With r2SCAN+D3(BJ), we obtain for C2H6Zn (P2_1/c) (at 0.5 GPa) a distance from Zn to its farthest first-shell neighbor of 1.930 Å and a relative volume variation of -4.794 %.